Calculated properties

We ran DFT (r2SCAN) on orthorhombic Bi2S3 and found that its volume of the unit cell (20 atoms) is 521.4 Å³.